Simulation summary

formula & space group & theory & result \\
\hline
InAu2Y2 & P4/mbm, tetragonal & r2SCAN meta-GGA & Y 4d projected DOS at the Fermi level (states/eV per Y atom) 0.90; Au 5d projected DOS at the Fermi level (states/eV per Au atom) 0.069; In 5s projected DOS at the Fermi level (states/eV per In atom) 0.037; In 5p projected DOS at the Fermi level (states/eV per In atom) 0.47 \\
BiLa2O5 & P21/c, monoclinic & r2SCAN meta-GGA & La 5d projected DOS at the Fermi level (states/eV per La atom) 0.008; La 4f projected DOS at the Fermi level (states/eV per La atom) 0.003; Bi 6s projected DOS at the Fermi level (states/eV per Bi atom) 0.092; Bi 6p projected DOS at the Fermi level (states/eV per Bi atom) 0.021; O 2p projected DOS at the Fermi level (states/eV per O atom) 0.060 \\
V10Ge3Si3 & Fmm2 & r2SCAN meta-GGA & V 3d projected DOS at the Fermi level (states/eV per V atom) 0.56; Ge 4s projected DOS at the Fermi level (states/eV per Ge atom) 0.006; Ge 4p projected DOS at the Fermi level (states/eV per Ge atom) 0.047; Si 3p projected DOS at the Fermi level (states/eV per Si atom) 0.049 \\
Rh2NpLi & P4/mmm, tetragonal & r2SCAN meta-GGA & Np 6d projected DOS at the Fermi level (states/eV per Np atom) 0.41; Np 5f projected DOS at the Fermi level (states/eV per Np atom) 1.03; Rh 4d projected DOS at the Fermi level (states/eV per Rh atom) 0.34 \\
Nd2AuP2O & C2/m & r2SCAN meta-GGA & Nd 5d projected DOS at the Fermi level (states/eV per Nd atom) 0.093; Au 5d projected DOS at the Fermi level (states/eV per Au atom) 0.026; P 3p projected DOS at the Fermi level (states/eV per P atom) 0.056; O 2p projected DOS at the Fermi level (states/eV per O atom) 0.007 \\
PaCe4S10 & I4/m, tetragonal & r2SCAN meta-GGA & Ce 5d projected DOS at the Fermi level (states/eV per Ce atom) 0.023; Ce 4f projected DOS at the Fermi level (states/eV per Ce atom) 2.51; Pa 6d projected DOS at the Fermi level (states/eV per Pa atom) 0.021; Pa 5f projected DOS at the Fermi level (states/eV per Pa atom) 0.11; S 3p projected DOS at the Fermi level (states/eV per S atom) 0.024 \\
In2ZnPt2PdZr3 & Amm2, orthorhombic & r2SCAN meta-GGA & Zr 4d projected DOS at the Fermi level (states/eV per Zr atom) 0.43; Pd 4d projected DOS at the Fermi level (states/eV per Pd atom) 0.10; Pt 5d projected DOS at the Fermi level (states/eV per Pt atom) 0.12; Zn 3d projected DOS at the Fermi level (states/eV per Zn atom) 0.005; In 5s projected DOS at the Fermi level (states/eV per In atom) 0.018; In 5p projected DOS at the Fermi level (states/eV per In atom) 0.23 \\
Nb2BC & Cmcm, orthorhombic & r2SCAN meta-GGA & Nb 4d projected DOS at the Fermi level (states/eV per Nb atom) 0.55; B 2p projected DOS at the Fermi level (states/eV per B atom) 0.066; C 2p projected DOS at the Fermi level (states/eV per C atom) 0.13 \\
PtY6Se4 & Cmcm, orthorhombic & r2SCAN meta-GGA & Y 4d projected DOS at the Fermi level (states/eV per Y atom) 0.59; Pt 5d projected DOS at the Fermi level (states/eV per Pt atom) 0.16; Se 4p projected DOS at the Fermi level (states/eV per Se atom) 0.061 \\
InNi5Se & P4/mmm, tetragonal & r2SCAN meta-GGA & Ni 3d projected DOS at the Fermi level (states/eV per Ni atom) 0.66; In 5s projected DOS at the Fermi level (states/eV per In atom) 0.027; In 5p projected DOS at the Fermi level (states/eV per In atom) 0.28; Se 4p projected DOS at the Fermi level (states/eV per Se atom) 0.34 \\
Bi2Pd7Te2 & C2/m, monoclinic & r2SCAN meta-GGA & Pd 4d projected DOS at the Fermi level (states/eV per Pd atom) 0.19; Bi 6s projected DOS at the Fermi level (states/eV per Bi atom) 0.025; Bi 6p projected DOS at the Fermi level (states/eV per Bi atom) 0.34; Te 5s projected DOS at the Fermi level (states/eV per Te atom) 0.041; Te 5p projected DOS at the Fermi level (states/eV per Te atom) 0.25 \\
Rh6Fe5Mn & Cmmm, orthorhombic & r2SCAN meta-GGA & Mn 3d projected DOS at the Fermi level (states/eV per Mn atom) 0.18; Fe 3d projected DOS at the Fermi level (states/eV per Fe atom) 0.94; Rh 4d projected DOS at the Fermi level (states/eV per Rh atom) 0.19 \\
InPdTiMg & P4mm, tetragonal & r2SCAN meta-GGA & Ti 3d projected DOS at the Fermi level (states/eV per Ti atom) 1.29; Pd 4d projected DOS at the Fermi level (states/eV per Pd atom) 0.29; In 5s projected DOS at the Fermi level (states/eV per In atom) 0.048; In 5p projected DOS at the Fermi level (states/eV per In atom) 0.25 \\
Zn3AuAg2 & Fmmm, orthorhombic & r2SCAN meta-GGA & Ag 4d projected DOS at the Fermi level (states/eV per Ag atom) 0.037; Au 5d projected DOS at the Fermi level (states/eV per Au atom) 0.047; Zn 3d projected DOS at the Fermi level (states/eV per Zn atom) 0.004 \\
Al8Pt3Sc3 & C2/m, monoclinic & r2SCAN meta-GGA & Sc 3d projected DOS at the Fermi level (states/eV per Sc atom) 0.65; Pt 5d projected DOS at the Fermi level (states/eV per Pt atom) 0.15; Al 3p projected DOS at the Fermi level (states/eV per Al atom) 0.20 \\
SnGa3Pd4Ba2 & P-4m2, tetragonal & r2SCAN meta-GGA & Ba 5d projected DOS at the Fermi level (states/eV per Ba atom) 0.49; Pd 4d projected DOS at the Fermi level (states/eV per Pd atom) 0.23; Ga 4s projected DOS at the Fermi level (states/eV per Ga atom) 0.073; Ga 4p projected DOS at the Fermi level (states/eV per Ga atom) 0.58; Sn 5s projected DOS at the Fermi level (states/eV per Sn atom) 0.039; Sn 5p projected DOS at the Fermi level (states/eV per Sn atom) 0.69 \\
RhGaSb & F-43m & r2SCAN meta-GGA & Rh 4d projected DOS at the Fermi level (states/eV per Rh atom) 0.33; Ga 4s projected DOS at the Fermi level (states/eV per Ga atom) 0.042; Ga 4p projected DOS at the Fermi level (states/eV per Ga atom) 0.27; Sb 5s projected DOS at the Fermi level (states/eV per Sb atom) 0.038; Sb 5p projected DOS at the Fermi level (states/eV per Sb atom) 0.38 \\
Al4PtCaGe2 & R-3m, rhombohedral & r2SCAN meta-GGA & Ca 3d projected DOS at the Fermi level (states/eV per Ca atom) 0.19; Pt 5d projected DOS at the Fermi level (states/eV per Pt atom) 0.089; Al 3p projected DOS at the Fermi level (states/eV per Al atom) 0.24; Ge 4s projected DOS at the Fermi level (states/eV per Ge atom) 0.007; Ge 4p projected DOS at the Fermi level (states/eV per Ge atom) 0.40 \\
FeCeGe3 & I4mm, tetragonal & r2SCAN meta-GGA & Ce 5d projected DOS at the Fermi level (states/eV per Ce atom) 0.23; Ce 4f projected DOS at the Fermi level (states/eV per Ce atom) 0.64; Fe 3d projected DOS at the Fermi level (states/eV per Fe atom) 0.88; Ge 4s projected DOS at the Fermi level (states/eV per Ge atom) 0.035; Ge 4p projected DOS at the Fermi level (states/eV per Ge atom) 0.17 \\
WTa & Cmmm, orthorhombic & r2SCAN meta-GGA & Ta 5d projected DOS at the Fermi level (states/eV per Ta atom) 0.74; W 5d projected DOS at the Fermi level (states/eV per W atom) 0.54 \\
Y2Pt3Al & P63/mmc & r2SCAN meta-GGA & Y 4d projected DOS at the Fermi level (states/eV per Y atom) 0.51; Pt 5d projected DOS at the Fermi level (states/eV per Pt atom) 0.20; Al 3p projected DOS at the Fermi level (states/eV per Al atom) 0.63 \\
BiAu2P2 & Cmcm, orthorhombic & r2SCAN meta-GGA & Au 5d projected DOS at the Fermi level (states/eV per Au atom) 0.12; Bi 6s projected DOS at the Fermi level (states/eV per Bi atom) 0.017; Bi 6p projected DOS at the Fermi level (states/eV per Bi atom) 0.93; P 3p projected DOS at the Fermi level (states/eV per P atom) 0.14 \\
La4CBi2 & I4/mmm & r2SCAN+rVV10 & La 5d projected DOS at the Fermi level (states/eV per La atom) 1.07; La 4f projected DOS at the Fermi level (states/eV per La atom) 0.13; C 2p projected DOS at the Fermi level (states/eV per C atom) 0.16; Bi 6s projected DOS at the Fermi level (states/eV per Bi atom) 0.010; Bi 6p projected DOS at the Fermi level (states/eV per Bi atom) 0.11 \\
RhPd2Ge & Fmmm, orthorhombic & r2SCAN meta-GGA & Pd 4d projected DOS at the Fermi level (states/eV per Pd atom) 0.42; Rh 4d projected DOS at the Fermi level (states/eV per Rh atom) 1.12; Ge 4s projected DOS at the Fermi level (states/eV per Ge atom) 0.089; Ge 4p projected DOS at the Fermi level (states/eV per Ge atom) 0.18 \\
CoSrSb2 & P21/m, monoclinic & r2SCAN+rVV10 & Sr 4d projected DOS at the Fermi level (states/eV per Sr atom) 0.27; Co 3d projected DOS at the Fermi level (states/eV per Co atom) 0.55; Sb 5s projected DOS at the Fermi level (states/eV per Sb atom) 0.007; Sb 5p projected DOS at the Fermi level (states/eV per Sb atom) 0.25 \\
NbK6P4 & P63mc, hexagonal & r2SCAN+rVV10 & Nb 4d projected DOS at the Fermi level (states/eV per Nb atom) 0.028; P 3p projected DOS at the Fermi level (states/eV per P atom) 2.31 \\
Ga8RuY2 & P4/mmm, tetragonal & r2SCAN meta-GGA & Y 4d projected DOS at the Fermi level (states/eV per Y atom) 0.32; Ru 4d projected DOS at the Fermi level (states/eV per Ru atom) 0.45; Ga 4s projected DOS at the Fermi level (states/eV per Ga atom) 0.044; Ga 4p projected DOS at the Fermi level (states/eV per Ga atom) 0.18 \\
Sc4AuSeS2 & P2/m, monoclinic & r2SCAN meta-GGA & Au 5d projected DOS at the Fermi level (states/eV per Au atom) 0.062; Sc 3d projected DOS at the Fermi level (states/eV per Sc atom) 0.93; Se 4p projected DOS at the Fermi level (states/eV per Se atom) 0.079; S 3p projected DOS at the Fermi level (states/eV per S atom) 0.069 \\
C15 Mo2Zr & Fd-3m, cubic & r2SCAN meta-GGA & Zr 4d projected DOS at the Fermi level (states/eV per Zr atom) 0.44; Mo 4d projected DOS at the Fermi level (states/eV per Mo atom) 0.41 \\
Y2Ir2Al & Immm & r2SCAN meta-GGA & Y 4d projected DOS at the Fermi level (states/eV per Y atom) 0.46; Ir 5d projected DOS at the Fermi level (states/eV per Ir atom) 0.28; Al 3p projected DOS at the Fermi level (states/eV per Al atom) 0.42 \\
FeNi3 & P-6m2 & r2SCAN meta-GGA & Fe 3d projected DOS at the Fermi level (states/eV per Fe atom) 0.36; Ni 3d projected DOS at the Fermi level (states/eV per Ni atom) 0.75 \\
Ga3IrCa & I4mm, tetragonal & r2SCAN meta-GGA & Ca 3d projected DOS at the Fermi level (states/eV per Ca atom) 0.34; Ir 5d projected DOS at the Fermi level (states/eV per Ir atom) 0.58; Ga 4s projected DOS at the Fermi level (states/eV per Ga atom) 0.050; Ga 4p projected DOS at the Fermi level (states/eV per Ga atom) 0.37 \\